Computed values

At the r2SCAN level, RbCaPO₄ in P2₁/m shows a density ρ of 3.28 g cm⁻³, a decomposition energy ΔEd (compound minus competing phases) of -8 meV atom⁻¹ and a crystal binding energy relative to isolated atoms of 5.36 eV/atom. According to r2SCAN+rVV10, melt-quenched amorphous 75SiO₂·25TiO₂ (remark: a learned potential made the glass) has a density ρ of 2.436 g cm⁻³, an elastic modulus (E) of 63.3 GPa, an average cation coordination of 4.12, an average bond distance of 1.676 angstrom and an energy of formation ΔEf of -3.03 eV/atom. According to r2SCAN, a-Co₇₄Ta₁₀Si₁₆ (remark: a learned potential made the glass; some cells are partly ordered) has a density ρ of 9.47 g cm⁻³. At the r2SCAN+rVV10 level, CuUF₆ in R-3 shows a density ρ of 5.97 g cm⁻³, a decomposition energy ΔEd (compound minus competing phases) of 53 meV atom⁻¹ and a crystal binding energy relative to isolated atoms of 5.10 eV/atom. At the r2SCAN level, HfTaN3 in Pcca shows a density ρ of 10.99 g cm⁻³ and a decomposition energy ΔEd (compound minus competing phases) of -34 meV atom⁻¹. At the r2SCAN level, CrB-type CaSi shows a density ρ of 2.39 g cm⁻³, a decomposition energy ΔEd (compound minus competing phases) of -63 meV atom⁻¹, a crystal binding energy relative to isolated atoms of 3.99 eV/atom and a Fermi-level density of states of 0.37 per eV per atom. Experiment gives it a density of 2.39 g/cm³ (orthorhombic, 298 K). According to B3LYP, Ca₂₇SnC₂₇Se₈ in P-6m2 has a density ρ of 2.88 g cm⁻³. According to r2SCAN, Hf₇Ir₂Te₂ in Imm2 has a density ρ of 13.26 g cm⁻³, a decomposition energy ΔEd (compound minus competing phases) of 69 meV atom⁻¹, a crystal binding energy relative to isolated atoms of 6.45 eV/atom and a Fermi-level density of states of 0.74 per eV per atom.